Computed values

| crystal | symmetry | method | result | lab value |
|---|---|---|---|---|
| w-BN | P63mc | r²SCAN | mass per unit volume 3.49 g/cm³; decomposition energy ΔE_d (compound minus competing phases) 78 meV per atom; cohesive energy 6.79 eV atom⁻¹ | density 3.48 g/cm³ (wurtzite, 300 K); BN (cubic, F-43m): cohesive energy 309 kcal/mol (four-coordinate structure) |
| MnRu | #221 | r²SCAN | mass per unit volume 9.66 g/cm³; decomposition energy ΔE_d (compound minus competing phases) -21 meV per atom; cohesive energy 4.88 eV atom⁻¹; total DOS at the Fermi energy 0.48 per eV per atom | - |
| CeB4C2 | I4/mmm | GGA-PBE | mass per unit volume 5.82 g/cm³; decomposition energy ΔE_d (compound minus competing phases) 245 meV per atom; cohesive energy 6.64 eV atom⁻¹; total DOS at the Fermi energy 0.45 per eV per atom | - |
| rhombohedral KIO3 | R3m | r2SCAN+rVV10 | mass per unit volume 4.13 g/cm³; decomposition energy ΔE_d (compound minus competing phases) 9 meV per atom; cohesive energy 3.23 eV atom⁻¹ | KIO3 (triclinic, P1): density 3.89 g/cm³ |